{"compound": "rubidium actinium fluoride (Rb2AcF6)", "space_group": "Immm, orthorhombic", "method": "DFT-r2SCAN", "calculated bandgap energy [eV]": 0.00}
{"compound": "Ca2H3I", "space_group": "P-3m1", "method": "DFT-r2SCAN", "calculated bandgap energy [eV]": 1.97}